Computed values

tetragonal Ta$_2$WRu (P4/mmm) by LDA (remark: doubtful) -> Fermi-surface average of v$_F$ 3.607 10⁵ m/s
cubic LiAg (Pm$\bar{3}$m), keeping the ScAg lattice by WC (remark: doubtful) -> Fermi-surface average of v$_F$ 9.164 10⁵ m/s
hexagonal close-packed Zn by r2SCAN (remark: doubtful) -> Fermi-surface average of v$_F$ 15.27 10⁵ m/s
trigonal CuAl$_2$ (P$\bar{3}$m1), keeping the NiAl$_2$ lattice by PBE (remark: doubtful) -> Fermi-surface average of v$_F$ 10.20 10⁵ m/s
AuCu3-type YIn$_3$ (Pm$\bar{3}$m), (001) plane strained biaxially by -4.5% by LDA (remark: doubtful) -> Fermi-surface average of v$_F$ 6.593 10⁵ m/s
hexagonal AuIn$_2$Sn (P$\bar{6}$m2), keeping the AuAg$_2$Sn lattice by vdW-DF-cx (remark: doubtful) -> Fermi-surface average of v$_F$ 10.83 10⁵ m/s
D022 VAl$_3$, (001) plane strained biaxially by +3% by RPBE -> Fermi-surface average of v$_F$ 2.083 10⁵ m/s
cubic HfAu$_2$In (Fm$\bar{3}$m) by LDA (remark: doubtful) -> Fermi-surface average of v$_F$ 8.168 10⁵ m/s
hcp Re, at p = 10 GPa by rev-vdW-DF2 (remark: doubtful) -> Fermi-surface average of v$_F$ 5.211 10⁵ m/s
ε-TiH$_2$ (I4/mmm), at p = 6 GPa by r²SCAN+rVV10 (remark: doubtful) -> Fermi-surface average of v$_F$ 2.986 10⁵ m/s
cubic YPdCd (F$\bar{4}$3m) by PBEsol -> Fermi-surface average of v$_F$ 5.205 10⁵ m/s
AgAl (P-3m1) by BLYP -> Fermi-surface average of v$_F$ 8.921 10⁵ m/s
hexagonal ZrHfN$_2$ (P$\bar{6}$m2) by PBE (remark: doubtful) -> Fermi-surface average of v$_F$ 4.744 10⁵ m/s
hexagonal NiTe (P6$_3$/mmc), keeping the PdTe lattice by WC+SOC -> Fermi-surface average of v$_F$ 4.217 10⁵ m/s, maximum local spin moment 0.000 μ_B
PdTe (P63/mmc), on the lattice of ScTe by RPBE (remark: doubtful) -> Fermi-surface average of v$_F$ 4.151 10⁵ m/s
α-Ti (P63/mmc), at 3 GPa by optB88-vdW (remark: doubtful) -> Fermi-surface average of v$_F$ 2.580 10⁵ m/s
hexagonal AgGa (P$\bar{6}$m2) by PBE+D3 -> Fermi-surface average of v$_F$ 11.68 10⁵ m/s
beta-CoAl, uniaxial strain ε = +1% along [001] by optB88-vdW (remark: doubtful) -> Fermi-surface average of v$_F$ 2.840 10⁵ m/s
L12 AuAg$_3$ (Pm$\bar{3}$m) by PBE (remark: doubtful) -> Fermi-surface average of v$_F$ 10.68 10⁵ m/s
trigonal AgCuAl$_2$ (P3m1) by r²SCAN+SOC -> Fermi-surface average of v$_F$ 8.707 10⁵ m/s
AuCu3-type ScGa$_3$, keeping the ScAl$_3$ lattice by LDA (VWN) (remark: doubtful) -> Fermi-surface average of v$_F$ 6.327 10⁵ m/s
hcp Mg (P6$_3$/mmc), under biaxial strain of +4.5% in the (10$\bar{1}$0) plane, other dimensions fixed by PBEsol (remark: doubtful) -> Fermi-surface average of v$_F$ 9.598 10⁵ m/s, E$_{strained}$ − E$_{unstrained}$ 19.37 meV per atom
trigonal TaMoCN (P3m1) by PBEsol (remark: doubtful) -> Fermi-surface average of v$_F$ 3.660 10⁵ m/s
orthorhombic Ag$_3$In (Pmm2) by PBEsol (remark: doubtful) -> Fermi-surface average of v$_F$ 10.18 10⁵ m/s